DFT results

Formula; Symmetry; Theory; Result
TiZnAl; Imma; r2SCAN; "average QTAIM charge of Ti 1.03 e; average QTAIM charge of Zn -1.33 e; average QTAIM charge of Al 0.29 e"
LuVF7; No. 11; r2SCAN+U; "average QTAIM charge of Lu 2.42 e; average QTAIM charge of V 2.47 e; average QTAIM charge of F -0.70 e"
Y3Mg2Au3Sn; Amm2; r2SCAN; "average QTAIM charge of Y 1.70 e; average QTAIM charge of Mg 1.47 e; average QTAIM charge of Au -2.46 e; average QTAIM charge of Sn -0.67 e"
Sr3AgAu2; No. 65; r2SCAN; "average QTAIM charge of Sr 1.33 e; average QTAIM charge of Ag -1.11 e; average QTAIM charge of Au -1.44 e"
K(HF)(H2PO4); No. 14; r2SCAN; "average QTAIM charge of K 0.91 e; average QTAIM charge of H 0.68 e; average QTAIM charge of P 3.87 e; average QTAIM charge of O -1.51 e; average QTAIM charge of F -0.80 e"
Sr8Bi5Te; No. 82; r2SCAN+rVV10; "average QTAIM charge of Sr 1.37 e; average QTAIM charge of Bi -1.88 e; average QTAIM charge of Te -1.55 e"
TaMnSi; No. 38; r2SCAN; "average QTAIM charge of Ta 1.05 e; average QTAIM charge of Mn 0.13 e; average QTAIM charge of Si -1.18 e"
PdGeIrO6; P-31c; r2SCAN; "average QTAIM charge of Pd 1.42 e; average QTAIM charge of Ge 2.52 e; average QTAIM charge of Ir 2.01 e; average QTAIM charge of O -0.99 e"
YAuSnTe3; No. 11; r2SCAN+rVV10; "average QTAIM charge of Y 1.83 e; average QTAIM charge of Au -0.38 e; average QTAIM charge of Sn 0.78 e; average QTAIM charge of Te -0.74 e"
Bi2ZnPdO6; No. 146; r2SCAN; "average QTAIM charge of Bi 1.95 e; average QTAIM charge of Zn 1.40 e; average QTAIM charge of Pd 1.45 e; average QTAIM charge of O -1.12 e"
Ca2RuPdSn4; No. 38; r2SCAN; "average QTAIM charge of Ca 1.37 e; average QTAIM charge of Ru -1.04 e; average QTAIM charge of Pd -1.08 e; average QTAIM charge of Sn -0.16 e"
Sr3Pt4In7; No. 12; r2SCAN; "average QTAIM charge of Sr 1.39 e; average QTAIM charge of Pt -1.43 e; average QTAIM charge of In 0.22 e"
SrPt3Rh4O12; No. 204; r2SCAN; "average QTAIM charge of Sr 1.64 e; average QTAIM charge of Pt 1.27 e; average QTAIM charge of Rh 1.47 e; average QTAIM charge of O -0.95 e"
AlAm2TaO6; I4/m; r2SCAN; "average QTAIM charge of Al 2.60 e; average QTAIM charge of Am 1.65 e; average QTAIM charge of Ta 2.83 e; average QTAIM charge of O -1.45 e"
perovskite TmVO3; -; r2SCAN+U; "average QTAIM charge of Tm 2.20 e; average QTAIM charge of V 1.93 e; average QTAIM charge of O -1.37 e"
CaNi2Pt; R-3m; r2SCAN; "average QTAIM charge of Ca 1.34 e; average QTAIM charge of Ni -0.20 e; average QTAIM charge of Pt -0.95 e"
Cs2Cu3ZrF12; No. 11; r2SCAN+U; "average QTAIM charge of Cs 0.94 e; average QTAIM charge of Cu 1.46 e; average QTAIM charge of Zr 2.87 e; average QTAIM charge of F -0.76 e"
MnCuAu2; No. 59; r2SCAN; "average QTAIM charge of Mn 1.02 e; average QTAIM charge of Cu 0.22 e; average QTAIM charge of Au -0.62 e"
MoNi12In3; No. 123; r2SCAN; "average QTAIM charge of Mo 0.79 e; average QTAIM charge of Ni -0.20 e; average QTAIM charge of In 0.53 e"
Zr2Ir3Sn2; R3m; r2SCAN; "average QTAIM charge of Zr 1.75 e; average QTAIM charge of Ir -1.48 e; average QTAIM charge of Sn 0.46 e"
Rh2O3(II)-type Fe2O3; Pbcn; r2SCAN+U; "average QTAIM charge of Fe 1.91 e; average QTAIM charge of O -1.27 e"
Ta2NiTe6; No. 12; r2SCAN+rVV10; "average QTAIM charge of Ni 0.09 e; average QTAIM charge of Ta 1.36 e; average QTAIM charge of Te -0.47 e"
Cs2VH4F10; No. 14; r2SCAN+U; "average QTAIM charge of Cs 0.96 e; average QTAIM charge of V 2.44 e; average QTAIM charge of H 0.75 e; average QTAIM charge of F -0.74 e"
SrCa2ZnSe4; No. 63; r2SCAN+rVV10; "average QTAIM charge of Sr 1.55 e; average QTAIM charge of Ca 1.49 e; average QTAIM charge of Zn 0.76 e; average QTAIM charge of Se -1.32 e"